| formula | symmetry | method | remark | result |
|---|---|---|---|---|
| Y$_{4}$SnSe$_{2}$S | Imma, orthorhombic | r²SCAN+rVV10 | - | reflectance at 450 nm 34 %; reflectance at 550 nm 32 %; reflectance at 633 nm 32 %; reflectance at 650 nm 32 % |
| Hf$_{4}$SiN$_{3}$ | P6$_{3}$/mmc, hexagonal | DFT (r2SCAN) | - | formation enthalpy -1.53 eV/atom |
| CaPt$_{2}$Al$_{2}$ | I4/mmm, tetragonal | DFT (r2SCAN) | - | total magnetic moment per atom 0.00 μB per atom |
| FeF$_{4}$ | Cmmm, orthorhombic | PBEsol+SOC | not the ground state | total magnetic moment per atom 0.00 μB per atom |